Computed values

Task: estimate the r²SCAN result for monoclinic CuCoZr4P2 [Pm].
Answer: elastic modulus c11 292 GPa, elastic modulus c12 94.8 GPa, elastic modulus c13 83.5 GPa, elastic modulus c22 260 GPa, elastic modulus c23 113 GPa and elastic modulus c33 234 GPa

Task: estimate the r2SCAN+U and HSE06 result for NiFeV4O12 [C2].
Answer: elastic modulus c44 23.3 GPa, elastic modulus c55 34.0 GPa, elastic modulus c66 22.9 GPa, elastic modulus c15 -1.3 GPa, elastic modulus c25 -7.4 GPa and elastic modulus c35 -0.7 GPa

Task: estimate the r²SCAN result for monoclinic terbium oxide hydroxide.
Answer: elastic modulus c44 46.7 GPa, elastic modulus c55 55.4 GPa, elastic modulus c66 83.6 GPa, elastic modulus c15 5.9 GPa, elastic modulus c25 9.1 GPa and elastic modulus c35 -8.6 GPa

Q: What does r²SCAN give for rhombohedral CuLuO2 [R-3m]?
A: The elastic modulus c11 is 203 GPa, the elastic modulus c12 is 68.7 GPa, the elastic modulus c13 is 101 GPa, the elastic modulus c33 is 324 GPa, the elastic modulus c44 is 16.1 GPa and the elastic modulus c14 is -2.0 GPa.

Task: estimate the r²SCAN result for orthorhombic yttrium oxide fluoride [Fddd].
Answer: elastic modulus c11 172 GPa, elastic modulus c12 108 GPa, elastic modulus c13 82.1 GPa, elastic modulus c22 225 GPa, elastic modulus c23 111 GPa and elastic modulus c33 238 GPa

Task: estimate the r²SCAN result for tetragonal Au2Cu5Rh [I4/mmm].
Answer: elastic modulus c11 241 GPa, elastic modulus c12 119 GPa, elastic modulus c13 160 GPa, elastic modulus c33 181 GPa, elastic modulus c44 87.1 GPa and elastic modulus c66 54.2 GPa

Task: estimate the r2SCAN+rVV10 result for La6SnTe5 [C2/m].
Answer: elastic modulus c11 96.0 GPa, elastic modulus c12 30.6 GPa, elastic modulus c13 47.5 GPa, elastic modulus c22 95.6 GPa, elastic modulus c23 47.6 GPa and elastic modulus c33 78.3 GPa

Task: estimate the r²SCAN result for triclinic IrP3O9 [P-1].
Answer: elastic modulus c45 1.8 GPa, elastic modulus c46 -1.8 GPa and elastic modulus c56 -9.4 GPa

Task: estimate the r²SCAN result for tetragonal Cu4La [I-4m2].
Answer: elastic modulus c11 133 GPa, elastic modulus c12 79.2 GPa, elastic modulus c13 69.2 GPa, elastic modulus c33 147 GPa, elastic modulus c44 27.4 GPa and elastic modulus c66 33.2 GPa

Q: What does r²SCAN give for tetragonal RhFeHf2 [P4/mmm]?
A: The elastic modulus c11 is 250 GPa, the elastic modulus c12 is 144 GPa, the elastic modulus c13 is 123 GPa, the elastic modulus c33 is 268 GPa, the elastic modulus c44 is 63.7 GPa and the elastic modulus c66 is 64.4 GPa.

Q: What does r²SCAN give for orthorhombic Al2Zn10La [Fmmm]?
A: The elastic modulus c44 is 76.8 GPa, the elastic modulus c55 is 51.7 GPa and the elastic modulus c66 is 61.2 GPa.

Q: What does r²SCAN give for ZrO(SO4) [C2/c]?
A: The elastic modulus c11 is 112 GPa, the elastic modulus c12 is 60.3 GPa, the elastic modulus c13 is 34.3 GPa, the elastic modulus c22 is 143 GPa, the elastic modulus c23 is 50.5 GPa and the elastic modulus c33 is 94.9 GPa.

Task: estimate the r²SCAN result for orthorhombic RhYSi2 [Cmcm].
Answer: elastic modulus c44 43.6 GPa, elastic modulus c55 32.8 GPa and elastic modulus c66 54.3 GPa

Q: What does r²SCAN give for orthorhombic CoFe2 [Cmmm]?
A: The elastic modulus c44 is 139 GPa, the elastic modulus c55 is 71.9 GPa and the elastic modulus c66 is 134 GPa.

Q: What does r²SCAN give for Ti3Pd4P4 [Pm]?
A: The elastic modulus c46 is -2.7 GPa.

Q: What does r2SCAN+rVV10 give for C16H14O2 [P21]?
A: The elastic modulus c11 is 18.8 GPa, the elastic modulus c12 is 8.6 GPa, the elastic modulus c13 is 9.8 GPa, the elastic modulus c22 is 14.6 GPa, the elastic modulus c23 is 10.1 GPa and the elastic modulus c33 is 19.6 GPa.